According to r²SCAN, a neutral antimony-on-selenium antisite defect (Sb_{Se}) in Sc6Sb3AsSe2 [C2/m, monoclinic] (supercell of 36 atoms) has an average outward displacement of the defect's nearest neighbors of 0.057 angstrom and a largest host-atom relaxation distance of 0.063 angstrom.
According to r²SCAN, TiNb5Mn6 [Immm, orthorhombic] has an elastic stiffness C11 of 359 GPa, an elastic stiffness C12 of 115 GPa, an elastic stiffness C13 of 205 GPa, an elastic stiffness C22 of 449 GPa, an elastic stiffness C23 of 115 GPa and an elastic stiffness C33 of 358 GPa.
At the LDA level, La2ZnO4 [I4/mmm] (remark: doubtful: it includes the strain energy of another functional's geometry) shows a formation energy of -3.09 eV/atom.
According to r2SCAN+D3(BJ), C18H12F4 [P-1, triclinic] (uniaxially strained by -2% along [010]) (remark: doubtful) has a CBM effective mass of 2.09 m_0.
At the r2SCAN with HSE06 band edges level, a vacancy on the zinc sublattice (V_{Zn}) in kesterite Cu2ZnSnSe4 [I-4, tetragonal] (in the growth limit that most favours this defect) (remark: further charges may be stable) shows a ΔEf(q = 0) with the Fermi energy at the VBM of 1.73 eV, a ΔEf(q = -1) with the Fermi energy at the VBM of 1.76 eV and a ΔEf(q = -2) with the Fermi energy at the VBM of 1.87 eV.
According to r2SCAN+D3(BJ), KNaPH [P3m1, trigonal] has a CBM effective mass of 0.31 m_0.
According to PBEsol, LaSb2 (010) [P2_1/c, monoclinic] (t_film = 10.9 Å) has a work function Φ of 3.71 eV.
At the r2SCAN+rVV10 level, KSr2PuBr8 [P2/m, monoclinic] shows an electron effective mass along [10−1] of 14 m_0.
According to r²SCAN, Ti2SnO6 [P-31m, trigonal] has an aa component of the lattice thermal conductivity tensor at 300 K (BTE with r2SCAN force constants) of 7.89 W/m-K, a r2SCAN lattice thermal conductivity κL in the b direction at 300 K from the phonon Boltzmann equation of 7.89 W/m-K, a r2SCAN BTE lattice thermal conductivity along c at 300 K of 7.65 W/m-K, a phonon mean free path at 50% cumulative lattice thermal conductivity at 300 K (BTE, r2SCAN) of 84.9 nm, a mean κ_lat at 300 K with no phonon–isotope scattering (r2SCAN phonon BTE) of 7.86 W/m-K and a four-phonon scattering rate of heat-carrying phonons normalized to their total rate at 300 K (Boltzmann equation, r2SCAN functional) of 13.5 %.
According to r²SCAN, Sc2Te2Se [Cc, monoclinic] (remark: without LO-TO splitting) has a top zone-centre optical mode of 275 cm-1.
At the r²SCAN level, Ce5Si3 [P6_3/mcm, hexagonal] shows a g(EF) of 1.13 per eV per atom.
At the r2SCAN+rVV10 with HSE06 band edges level, a fluorine dopant on an oxygen site (F_{O}) in TeO2 [C2/c, monoclinic] (in the growth limit that most favours this defect) (remark: further charges may be stable) shows a ΔEf(q = +1) with the Fermi energy at the VBM of -1.17 eV, a ΔEf(q = 0) with the Fermi energy at the VBM of 1.40 eV and a ΔEf(q = -1) with the Fermi energy at the VBM of 3.81 eV.
At the PET-OMAD-S (machine-learned potential) level, Zr2Si2TeSe [P4mm, tetragonal] (+2% equibiaxial strain in (110)) (remark: without LO-TO splitting) shows a top zone-centre optical mode of 322 cm-1.
At the HSE06 with spin–orbit coupling level, free holes in Bi2AsS2 [C2/m, monoclinic] shows a maximum PF/τ at 300 K of 3.0 ×10¹⁰ W/(m K² s), a maximum PF/τ at 600 K of 5.9 ×10¹⁰ W/(m K² s) and a maximum PF/τ at 900 K of 7.9 ×10¹⁰ W/(m K² s).
At the r²SCAN level, Zr4C2BiAs [P-6m2, hexagonal] shows a ratio of absorption cross-section to particle volume for a small sphere suspended in water at wavelengths of 400 to 700 nm of 18 μm²/μm³ and a ratio of absorption cross-section to particle volume for a small sphere suspended in water at wavelengths of 700 to 1350 nm of 4.8 μm²/μm³.
According to r²SCAN, SrHfO3 [R-3, rhombohedral] has an unsigned quadrupole coupling constant (QCC) of Hf of 302 MHz, a highest ν_NQR(Hf) of 64.7 MHz, an electric field gradient (EFG) Vzz at oxygen nuclei of 0.97 ×10²¹ V/m², a quadrupole asymmetry parameter for oxygen of 0.86, an unsigned quadrupole coupling constant (QCC) of O of 0.601 MHz and a highest ν_NQR(O) of 0.163 MHz.
According to r2SCAN+rVV10, C14H11EuN2O11 [P-1, triclinic] has a number of electrons in occupied 4f states per Eu atom of 6.2, an occupied Eu 4f band center relative to the valence band maximum of -0.81 eV, a number of electrons in occupied 2p states per C atom of 2.4, an occupied C 2p band center relative to the valence band maximum of -5.10 eV, a number of electrons in occupied 2p states per O atom of 4.7 and an occupied O 2p band center relative to the valence band maximum of -3.21 eV.
At the LDA level, WPd2Ag [P4/mmm, tetragonal] shows a density of electronic states g(E) within roughly 0.2 eV on either side of the Fermi level of 0.500 states/eV per atom and an average band velocity magnitude at EF of 5.837 10⁵ m/s.
According to PBEsol+SOC, PtAlSi [F-43m] has a formation energy of -0.76 eV/atom.
According to r2SCAN+U, Zn2TaMoO6 [P2_1/m, monoclinic] has a rigidity modulus of 84.2 GPa, an elastic modulus (E) of 221 GPa, a ν of 0.31, a theoretical density of 7.65 g/cm³, a bulk modulus of 198 GPa and a Ranganathan–Ostoja-Starzewski anisotropy index of 0.42.
According to HSE06, Cu2InGaSe4 (110) [I-4, tetragonal] (outermost layer CuInSe2, subsurface Se, from the bulk band edges) has a CBM depth below vacuum of 4.55 eV.
At the HSE06 level, K2LiRh3F12 [R-3m] shows a computed band gap of 3.60 eV.
According to r²SCAN, CaScAu4 [P4/mmm, tetragonal] (remark: metallic, and in good metals electrons carry most of the heat) has a Pugh's ductility index (B/G) of 2.70, a speed of longitudinal sound waves of 3.45 km s⁻¹, a transverse acoustic velocity of 1.72 km s⁻¹, an average sound speed v_avg of 1.93 km s⁻¹, a Debye temperature θD of 212 K and a lower limit of lattice thermal conductivity of 0.53 W/m-K.
According to r2SCAN+rVV10, Ag5PtCl12 [P-1] has an effective density of states for holes at T = 300 K of 1.4e+20 cm^-3, an energy separation to the next valence band of the same spin of 0.02 eV and a separation of the valence-band edges of the two spin channels of 0.12 eV.
According to r²SCAN, the ZrO2–Ir3Nb interface (remark: a learned potential made the glass; this method failed a lab check: effective work function on HfO₂) has an effective work function (EWF) of 4.51 eV.
According to PBEsol, YBiO3 [R-3] has a lowest ω_opt(Γ) (< 0 if imaginary) of 101.8 cm-1, an average κL at 300 K of 3.300 W/m-K, a κ_lat ⊥ c at 300 K of 3.431 W/m-K, a κL along the c axis at 300 K of 3.038 W/m-K and a lattice thermal conductivity (κxx + κyy + κzz)/3 at 300 K with one isotope per element of 3.300 W/m-K.
At the r2SCAN+U+rVV10 level, KCoRhCl6 [C2, monoclinic] shows an electric field gradient (EFG) Vzz at potassium nuclei of -1.62 ×10²¹ V/m², a quadrupole asymmetry parameter for potassium of 0.01, an unsigned quadrupole coupling constant (QCC) of K of 2.36 MHz, a highest ν_NQR(K) of 1.18 MHz, an electric field gradient (EFG) Vzz at cobalt nuclei of 8.44 ×10²¹ V/m² and a quadrupole asymmetry parameter for cobalt of 0.04.
At the r2SCAN+U level, Cs2Ba2PuO6 [C2/m, monoclinic] shows a computed min. direct gap of 1.49 eV and a computed band-gap energy (incl. SOC) of 1.34 eV.
According to r²SCAN, glaserite-type Cs3NaMo2O8 has a √⟨u²⟩ per Cartesian component for Cs at 298 K of 0.153 angstrom, a √⟨u²⟩ per Cartesian component for Na at 298 K of 0.159 angstrom, a √⟨u²⟩ per Cartesian component for Mo at 298 K of 0.127 angstrom and a √⟨u²⟩ per Cartesian component for O at 298 K of 0.190 angstrom.
At the r²SCAN level, Ta5Rh [Cmmm] (+2% uniaxial strain along [100]) shows a unit cell dimension a of 3.342 angstrom, a b lattice parameter of 13.56 angstrom, a length of lattice vector c of 4.569 angstrom, a theoretical density of 16.16 g/cm³, a nearest-neighbor distance averaged over all atoms of 2.790 angstrom and a distance from tantalum to the closest atom in its first coordination shell of 2.770 angstrom.
According to r²SCAN, BeB2C2 [Pmmn, orthorhombic] (at T = 600 K) has a lattice thermal conductivity of 50 W/m-K, a monoisotopic lattice thermal conductivity of 52 W/m-K, a lattice thermal conductivity κL for 100 nm grains of 33 W/m-K, a phononic thermal diffusivity of 12 mm²/s, an isochoric volumetric heat capacity of 4.07 MJ/(m³ K) and a heat-capacity-weighted anharmonic linewidth (% of frequency) of 1.1.
At the r²SCAN level, Y3ScAg4 [P4/mmm, tetragonal] shows a hyperbolic bandwidth of 0.00 eV and a mean imaginary dielectric constant ε₂ due to interband transitions at wavelengths of 800 to 2500 nm of 28.